Within PBEsol+SOC, BaCoIrO6 (P312) (remark: doubtful: it includes the strain energy of another functional's geometry) is found to have a mixing enthalpy with respect to P3̄1m BaIr₂O₆ and P3̄1m BaCo₂O₆ of -44.98 meV atom⁻¹.